Calculated properties

Calculations on hexagonal MgRhSn [P-62m, #189] with DFT-r2SCAN yield a DOS(E_F) of 0.43 per eV per atom.
Calculations on trigonal Ti₈Zn₂C₃N₃ [P-3m1, #164] with DFT-r2SCAN yield a Ti 3d projected DOS at the Fermi level (states/eV per Ti atom) of 0.60, a Zn 3d projected DOS at the Fermi level (states/eV per Zn atom) of 0.022, a C 2p projected DOS at the Fermi level (states/eV per C atom) of 0.052 and a N 2p projected DOS at the Fermi level (states/eV per N atom) of 0.069.